Calculated properties

Crystal, Space group, System, Theory, Remark, Result
Ru₃Er₂Ge₅ (010) surface, No. 72, Ge termination above Ru, r2SCAN meta-GGA, -, work function 4.28 eV
ordered Ta₀.₅Nb₀.₅Sn₂, No. 140, -, r2SCAN meta-GGA, -, "electrons per atom (filled shells, Ta 5d) 4.0; band centre from the Fermi level (filled shells, Ta 5d) -2.01 eV; electrons per atom (filled shells, Nb 4d) 4.5; band centre from the Fermi level (filled shells, Nb 4d) -2.01 eV; electrons per atom (filled shells, Sn 5s) 1.4; band centre from the Fermi level (filled shells, Sn 5s) -7.23 eV"
Mo2STe3, P-6m2, P3m1 order with 12% unlike pairs, LAK, doubtful: a label or description may not fit the structure that was computed, calculated band gap 0.00 eV
AgYBaTe₃, No. 12, -, r2SCAN+rVV10, -, mean electron effective mass 0.39 electron masses